| formula | theory | remark | result |
|---|---|---|---|
| amorphous Si8C66H26 (mass density 2.274 g cm⁻³) | r2SCAN+rVV10 | a learned potential made the glass | harmonic specific heat at 100 K 0.172 J/(g K); harmonic specific heat at 150 K 0.336 J/(g K); harmonic specific heat at 200 K 0.507 J/(g K); harmonic specific heat at 250 K 0.678 J/(g K); harmonic specific heat at 300 K 0.841 J/(g K); harmonic specific heat at 400 K 1.13 J/(g K) |
| amorphous Fe53Cr18Zr9P20 | r²SCAN | a learned potential made the glass | harmonic specific heat at 100 K 0.248 J/(g K); harmonic specific heat at 150 K 0.336 J/(g K); harmonic specific heat at 200 K 0.383 J/(g K); harmonic specific heat at 250 K 0.410 J/(g K); harmonic specific heat at 300 K 0.426 J/(g K); harmonic specific heat at 400 K 0.443 J/(g K) |
| amorphous 65.4HfO2·11.7La2O3·11.7Y2O3·11.1SiO2 | r2SCAN+rVV10 | a learned potential made the glass | harmonic specific heat at 100 K 0.140 J/(g K); harmonic specific heat at 150 K 0.205 J/(g K); harmonic specific heat at 200 K 0.255 J/(g K); harmonic specific heat at 250 K 0.291 J/(g K); harmonic specific heat at 300 K 0.317 J/(g K); harmonic specific heat at 400 K 0.351 J/(g K) |
| amorphous 66.7SiO2·26.7B2O3·6.7P2O5 | r2SCAN+rVV10 | a learned potential made the glass | harmonic specific heat at 100 K 0.289 J/(g K); harmonic specific heat at 150 K 0.437 J/(g K); harmonic specific heat at 200 K 0.567 J/(g K); harmonic specific heat at 250 K 0.680 J/(g K); harmonic specific heat at 300 K 0.777 J/(g K); harmonic specific heat at 400 K 0.932 J/(g K) |
| amorphous 34.2Ta2O5·65.8TiO2 | r2SCAN+rVV10 | a learned potential made the glass | harmonic specific heat at 100 K 0.156 J/(g K); harmonic specific heat at 150 K 0.238 J/(g K); harmonic specific heat at 200 K 0.304 J/(g K); harmonic specific heat at 250 K 0.354 J/(g K); harmonic specific heat at 300 K 0.391 J/(g K); harmonic specific heat at 400 K 0.440 J/(g K) |
| amorphous Al42Ba34B24 oxynitride with 11% N | r2SCAN+rVV10 | a learned potential made the glass | harmonic specific heat at 500 K 0.582 J/(g K); harmonic specific heat at 600 K 0.611 J/(g K) |
| amorphous 33.7SnO2·33.7ZnO·16.3In2O3·16.3GeO2 | r2SCAN+rVV10 | a learned potential made the glass | harmonic specific heat at 500 K 0.476 J/(g K); harmonic specific heat at 600 K 0.491 J/(g K) |
| amorphous Hf0.7Al0.25Si0.05O0.75N0.75 | r2SCAN+rVV10 | a learned potential made the glass | harmonic specific heat at 500 K 0.349 J/(g K); harmonic specific heat at 600 K 0.363 J/(g K) |
| amorphous 71.7HfO2·15.6Al2O3·12.7ZrO2 | r2SCAN+rVV10 | a learned potential made the glass | harmonic specific heat at 500 K 0.398 J/(g K); harmonic specific heat at 600 K 0.413 J/(g K) |
| amorphous 73.4HfO2·14.6La2O3·12Ta2O5 | r2SCAN+rVV10 | a learned potential made the glass | harmonic specific heat at 500 K 0.331 J/(g K); harmonic specific heat at 600 K 0.342 J/(g K) |
| amorphous Ni76Si13Cu11 | r²SCAN | a learned potential made the glass; some cells are partly ordered | harmonic specific heat at 100 K 0.236 J/(g K); harmonic specific heat at 150 K 0.322 J/(g K); harmonic specific heat at 200 K 0.369 J/(g K); harmonic specific heat at 250 K 0.395 J/(g K); harmonic specific heat at 300 K 0.411 J/(g K); harmonic specific heat at 400 K 0.428 J/(g K) |
| amorphous Hf63Zr37 oxide | r2SCAN+rVV10 | a learned potential made the glass | harmonic specific heat at 100 K 0.130 J/(g K); harmonic specific heat at 150 K 0.197 J/(g K); harmonic specific heat at 200 K 0.250 J/(g K); harmonic specific heat at 250 K 0.290 J/(g K); harmonic specific heat at 300 K 0.319 J/(g K); harmonic specific heat at 400 K 0.355 J/(g K) |